Calculated properties

## CaMgPd2Ga2 (P-3m1)
r2SCAN results
Im ε_inter at ħω = 3 eV: 5.7
Im ε_inter at ħω = 5 eV: 5.8

## Ir3Ge (I4/mcm)
LDA results
DOS near E_F (about ±0.2 eV): 0.565 states/eV per atom

## SrIn0.75Y1.25O4 (Pnma), random solid solution
HSE06 results
theoretical energy gap including spin-orbit interaction: 4.62 eV

## monoclinic hafnium oxide (P21/c), complex formed by a Lu dopant on a Hf site and an Y dopant on a Hf site
HSE06 results
remark: the host may rearrange around Lu_Hf–Y_Hf(+2); shallow levels aren't counted
highest charge state in which the defect is stable: 2 e

## Ba3YMnS6 (R-3c)
r2SCAN+rVV10 results
logarithmic derivative of the magnetic moment with respect to volume: 0.26
hydrostatic bulk modulus: 56.7 GPa

## Ca2AuO2I (R-3m)
r2SCAN results
absorption edge at α = 10 μm⁻¹: 3.547 eV
reflectivity at 589 nm: 14.84 %
refractive index n (λ = 589 nm): 2.253
extinction coefficient κ (λ = 589 nm): 0.000
refractive index n (λ = 193 nm): 2.314
extinction coefficient κ (λ = 193 nm): 1.246

## Ni5(SeO3)4Cl2 (P-1)
r2SCAN+U results
depth of the other spin channel's band edge below the valence band maximum: 0.03 eV
energy separation between the spin-up and spin-down conduction band minima: 0.42 eV

## HfFePd6 (P4/mmm), -2.4% biaxial strain in the (001) plane, other dimensions held
HSE06 results
DOS near E_F (about ±0.2 eV): 0.203 states/eV per atom
DOS spin polarization near E_F: -3.13 %
largest local spin magnetic moment μ_spin: 3.873 μ_B

## MnAl2Se2S2 (C2)
r2SCAN results
maximum local spin magnetic moment μ_spin within a sphere: 4.24 μ_B

## Li2TlAsBr6 (R-3)
GW (G0W0 from HSE06) results
theoretical lowest direct band-gap energy E_dir: 4.112 eV

## Mg3Y2La (P4/mmm), on the lattice of Mg3Y2Sc
HSE06 results
softest optical mode frequency at q = 0 (negative if unstable): 79.14 cm⁻¹

## Mg0.636Zn0.364Te (P63mc), random solid solution
r2SCAN+rVV10 results
formation enthalpy: -0.8 eV atom⁻¹

## NiV4S8 (P-1)
HSE06 results
electron effective mass along the lightest direction: 0.97 m₀
m_e* (heaviest direction): 15 m₀
hole effective mass along the lightest direction: 0.58 m₀

## Fe2Ga2AlN5 (I-4m2), temperature: 300
r2SCAN results
fractional four-phonon contribution to the inverse lifetime of heat-carrying phonons at 300 K from Boltzmann transport theory at the r2SCAN level: 5.6 %
r2SCAN BTE mean free path Λ_50 at 50% thermal conductivity accumulation at 300 K: 252.4 nm

## LaAu2 (P6/mmm)
r2SCAN results
elastic stiffness C11: 143 GPa
elastic stiffness C12: 124 GPa
elastic stiffness C13: 53.7 GPa
elastic stiffness C33: 83.7 GPa
elastic stiffness C44: 18.4 GPa

## SrLuMgGa2S6F (P312)
DD-RSH-CAM with spin-orbit coupling results
theoretical DD-RSH-CAM E_g(min. direct) − E_g(fundamental): 0.41 eV

## NaCu3Te2 (R-3m)
r2SCAN results
Cu–Cu nearest-neighbor distance: 2.57 Å
minimum copper–tellurium bond distance d_min: 2.66 Å
minimum sodium–copper bond distance d_min: 3.18 Å

## La4Ir2Ge (I-42d)
r2SCAN results
number of 5d electrons per lanthanum atom in filled states: 2.1
mean energy of the filled lanthanum 5d states measured from the Fermi level: -2.35 eV
number of 4f electrons per lanthanum atom in filled states: 0.2
mean energy of the filled lanthanum 4f states measured from the Fermi level: -1.86 eV
number of 5d electrons per iridium atom in filled states: 8.1
mean energy of the filled iridium 5d states measured from the Fermi level: -2.48 eV

## zinc-blende InP (F-43m), S on P's site next to a vacancy of P
HSE06 results
net spin moment at charge +2: 0 μ_B

## Ba6As2PS (P21/c)
r2SCAN+rVV10 results
main component V_zz of the EFG tensor at As: 4.45 ×10²¹ V/m²
As quadrupolar asymmetry parameter η_Q: 0.94
absolute value of the nuclear quadrupole coupling constant of arsenic: 33.5 MHz
highest nuclear quadrupole resonance frequency of arsenic: 19.0 MHz
main component V_zz of the EFG tensor at P: 2.01 ×10²¹ V/m²
P quadrupolar asymmetry parameter η_Q: 0.42

## Mg4CdTe5 (P3m1)
HSEsol results
electronic dielectric constant: 5.36
min ω_opt(Γ): 14 cm⁻¹
highest Γ-point phonon frequency including LO–TO splitting: 288 cm⁻¹

## WCo4Al5 (P4/mmm)
AM05 results
net magnetic moment μ: 0.0 μ_B/atom

## Cs2RhU3O12 (R-3m)
r2SCAN results
in-plane (ab) electron effective mass: 20 m₀
m_e* along c: 11 m₀

## ZrPt5Si (P4/mmm)
r2SCAN results
number of 4d electrons per zirconium atom in filled states: 2.9
mean energy of the filled zirconium 4d states measured from the Fermi level: -4.31 eV
number of 5d electrons per platinum atom in filled states: 9.0
mean energy of the filled platinum 5d states measured from the Fermi level: -4.28 eV
number of 3p electrons per silicon atom in filled states: 2.9
mean energy of the filled silicon 3p states measured from the Fermi level: -5.63 eV